{"compound": "non-crystalline SrTiO3", "system": "S_O center, mean across sites", "method": "HSE06 hybrid DFT", "remark": "this method failed its lab check; a learned potential made the glass", "transition level ε(0/+2) measured from the VBM [eV]": 2.03, "transition level ε(0/+2) measured down from the CBM [eV]": 2.78}
{"compound": "O4 Sc1 Ta1", "space_group": "Pnc2", "system": "Ti_Ta center", "method": "HSE06 hybrid DFT", "transition level ε(-2/-1) measured from the VBM [eV]": 4.47, "transition level ε(-2/-1) measured down from the CBM [eV]": 0.77}
{"compound": "Cu2 S3 Se1 Sn1 Zn1", "space_group": "P1", "system": "V_Cu center, 1a (0.21, 0.74, 0.47)", "method": "r²SCAN with HSE06 band edges", "transition level ε(-1/0) measured from the VBM [eV]": 0.06, "transition level ε(-1/0) measured down from the CBM [eV]": 1.10}
{"compound": "B1 Cu1 Se2", "space_group": "Pna21", "system": "B_Se center, 4a (0.11, 0.14, 0.61)", "method": "DD-RSH-CAM", "remark": "further charges may be stable", "transition level ε(-2/-1) measured from the VBM [eV]": 2.05, "transition level ε(-2/-1) measured down from the CBM [eV]": 0.82, "transition level ε(-3/-2) measured from the VBM [eV]": 2.10, "transition level ε(-3/-2) measured down from the CBM [eV]": 0.77}